Calculated properties

With r2SCAN, we obtain for VGeO4 (I41md) a cell volume (Z = 4) of 230.2 Å³. With r2SCAN+rVV10, we obtain for AgCdInS3 (Cc) a cell volume of 589.0 Å³ and a number of atoms in the cell of 24. With PBE, we obtain for InAlO3 (R3c) a cell volume (hexagonal axes, 30 atoms) of 317.0 Å³. Calculations on SrAg2Al2 (I4/mmm) with r2SCAN yield a cell volume (Z = 2) of 223.4 Å³. Calculations on Ba5SrO2(CO4)2 (C2) with r2SCAN yield a cell volume (36 atoms) of 553.0 Å³ and a volume per atom of 15.36 Å³. With r2SCAN, we obtain for Bi3Sb2Se2 (C2/m) a cell volume (Z = 2) of 453.8 Å³ and a volume per atom of 32.41 Å³. With PET-OMat-S (machine-learned potential), we obtain for MgLaNi2Ga2 (C2/m) a cell volume (Z = 2) of 219.4 Å³ and a volume per atom of 18.29 Å³. Calculations on Nb3IrNi2 (P4/mmm) with r2SCAN yield a cell volume of 88.38 Å³ and a number of formula units Z of 1. With PBEsol, we obtain for Sn2Ge3S2Se3 (R3m) (remark: doubtful: it relaxed to a cell whose proportions differ from the given one's by over 8%) a cell volume (hexagonal axes) of 675.9 Å³ and a number of formula units Z of 3. Calculations on CuHg2GaS4 (I-4) with LDA yield a cell volume (16 atoms) of 332.8 Å³ and a volume per atom of 20.80 Å³. With HISS, we obtain for CdAlSbS (R3m) a cell volume (hexagonal axes) of 323.5 Å³ and a number of atoms in the cell of 12. With PET-OMat-S (machine-learned potential), we obtain for SrCrF6 (Fm-3m) a cell volume of 631.7 Å³, a number of atoms in the cell of 32 and a volume per atom of 19.74 Å³. With r2SCAN, we obtain for rock-salt titanium carbide (Fm-3m) a cell volume of 81.52 Å³ and a number of atoms in the cell of 8. With PBEsol, we obtain for V2FeCo3 (C2) a cell volume of 131.8 Å³ and a number of atoms in the cell of 12. With LDA, we obtain for LiPd2H (Fd-3m) a cell volume (Z = 8) of 459.1 Å³. With r2SCAN+rVV10, we obtain for Cs3RhBr6 (C2/m) a cell volume of 753.0 Å³ and a number of atoms in the cell of 20. Calculations on AlBSF4 (P21/c) with r2SCAN+rVV10 yield a cell volume (Z = 8) of 759.4 Å³. Calculations on Ti2Ta3V3O16 (P-1) with r2SCAN yield a cell volume of 261.4 Å³ and a number of formula units Z of 1. With r2SCAN, we obtain for Ca2Pt3Zn4In (P-4m2) a cell volume of 191.2 Å³ and a number of atoms in the cell of 10. With r2SCAN, we obtain for NaAu3SnTe4 (P-43m) a cell volume of 292.1 Å³, a number of formula units Z of 1 and a volume per atom of 32.46 Å³. Calculations on HfZr2PdNiCuAl3 (Pm) with PET-OMat-S (machine-learned potential) yield a cell volume of 150.9 Å³, a number of atoms in the cell of 9 and a volume per atom of 16.77 Å³. Calculations on Cs3RbCa2H8 (Amm2) with PBEsol yield a cell volume of 613.5 Å³ and a number of formula units Z of 2. Calculations on Ce2Ir2Pb (P4/mbm) with r2SCAN yield a cell volume of 222.0 Å³, a number of atoms in the cell of 10 and a volume per atom of 22.20 Å³. Calculations on MgCu2TiTe4 (Fmm2) with PBEsol yield a cell volume (Z = 4) of 895.9 Å³. With HSE06, we obtain for nickel antimonate (P42/mnm) a cell volume (18 atoms) of 199.9 Å³. Calculations on Cd2SeTe (P3m1) with PBE+D3 yield a cell volume of 126.6 Å³ and a number of formula units Z of 1. Calculations on Na3LaU2N6 (C2/m) with r2SCAN yield a cell volume (Z = 2) of 375.1 Å³. With PBEsol, we obtain for MgIn2ZrN4 (I-42m) a cell volume of 236.1 Å³, a number of atoms in the cell of 16 and a volume per atom of 14.76 Å³. Calculations on Li2FeTe2 (P-4m2) with SevenNet-l3i5 (machine-learned potential) (remark: not the ground state) yield a cell volume (Z = 1) of 128.5 Å³ and a volume per atom of 25.71 Å³. Calculations on MgCd3Se2Te2 (Cmm2) with LDA yield a cell volume of 470.1 Å³ and a number of atoms in the cell of 16. Calculations on CoCr3Te8 (C2/m) with r2SCAN+rVV10 yield a cell volume (24 atoms) of 604.6 Å³ and a volume per atom of 25.19 Å³. Calculations on LuAg2In (I4/mmm) with SevenNet-l3i5 (machine-learned potential) yield a cell volume (8 atoms) of 166.7 Å³.